Li$_{2}$Lu$_{2}$N$_{7}$Y$_{4}$ (I4/mmm) by r2SCAN meta-GGA → density 6.85 g/cm³, energy above competing phases 149 meV/atom, cohesive energy 5.66 eV/atom, states at Fermi level 0.13 per eV per atom
gamma-CuTi by r2SCAN meta-GGA → density 6.56 g/cm³, cohesive energy 4.43 eV/atom, states at Fermi level 0.584 per eV per atom; vs measured: CuTi (amorphous): density = 6.25 g/cm³
FLa$_{2}$NS (C2/m) by r2SCAN meta-GGA → density 5.313 g/cm³, mean distance to the nearest neighbour 2.518 Å, lattice constant a 13.70 Å, lattice constant b 4.034 Å, lattice constant c 9.802 Å, β of the conventional cell 127.7 °
AlCa$_{3}$Sb$_{4}$Sc (Cc) by r2SCAN meta-GGA → density 4.26 g/cm³, energy above competing phases 61 meV/atom, cohesive energy 3.66 eV/atom
amorphous Si50Ge10Se40 by r²SCAN+rVV10 (remark: a learned potential made the glass) → density 3.464 g/cm³, Young's modulus 44.5 GPa, mean coordination 3.19, mean bond length 2.349 Å, formation energy -0.118 eV/atom
amorphous Al55Hf45 oxide by r²SCAN+rVV10 (remark: a learned potential made the glass) → density 6.491 g/cm³, Young's modulus 156.355 GPa, mean coordination of the cations 5.450, mean bond length 1.966 Å, formation energy -3.461 eV/atom
Be$_{3}$Co$_{4}$Si (Im$\bar{3}$m) by r2SCAN meta-GGA → density 6.74 g/cm³, energy above competing phases 12 meV/atom, cohesive energy 4.73 eV/atom, states at Fermi level 0.32 per eV per atom
Bi$_{2}$CoGaO$_{6}$ (P2$_{1}$/m), no spin by r²SCAN+U+rVV10 → density 8.42 g/cm³
SiO$_{2}$–Y$_{2}$O$_{3}$ glass (88.3 mol% SiO$_{2}$, 11.7 mol% Y$_{2}$O$_{3}$) by r²SCAN+rVV10 (remark: a learned potential made the glass) → density 2.880 g/cm³, Young's modulus 70.061 GPa, mean coordination of the cations 4.440, mean bond length 1.823 Å, formation energy -3.142 eV/atom
C$_{4}$GeSi$_{4}$Ta (Cm) by r2SCAN meta-GGA → density 5.444 g/cm³, mean distance to the nearest neighbour 1.941 Å, lattice constant a 17.21 Å, lattice constant b 3.139 Å, lattice constant c 4.837 Å, β of the conventional cell 104.8 °
BiInNa$_{2}$ (Cmcm) by GGA-PBEsol → density 5.351 g/cm³, mean distance to the nearest neighbour 3.152 Å, lattice constant a 9.369 Å, lattice constant b 8.375 Å, lattice constant c 5.850 Å, mean distance from the In site to its 4 nearest neighbours 3.066 Å
(SiO$_{2}$)$_{0.57}$(CaO)$_{0.27}$(GeO$_{2}$)$_{0.16}$ glass by r²SCAN+rVV10 (remark: a learned potential made the glass) → density 2.871 g/cm³, Young's modulus 63.997 GPa, mean coordination of the cations 4.644, mean bond length 1.930 Å, formation energy -2.857 eV/atom
rhombohedral perovskite barium cerate by r2SCAN meta-GGA → density 6.30 g/cm³, energy above competing phases -36 meV/atom, cohesive energy 6.33 eV/atom; vs measured: BaCeO3 (perovskite type, Pnma): density = 6.355 g/cm³ (X-ray cell volume)
(La$_{2}$O$_{3}$)$_{0.336}$(SiO$_{2}$)$_{0.507}$(Al$_{2}$O$_{3}$)$_{0.157}$ glass by r²SCAN+rVV10 (remark: a learned potential made the glass) → density 4.546 g/cm³, Young's modulus 80.681 GPa, mean coordination of the cations 5.522, mean bond length 2.190 Å, formation energy -3.421 eV/atom
amorphous Ge25As14Se61 by r²SCAN+rVV10 (remark: a learned potential made the glass) → density 4.268 g/cm³, Young's modulus 16.7 GPa, mean coordination 2.65, mean bond length 2.400 Å, formation energy -0.152 eV/atom
Br$_{4}$ITa (Pmmn) by r2SCAN meta-GGA → density 4.14 g/cm³, energy above competing phases 34 meV/atom, cohesive energy 3.35 eV/atom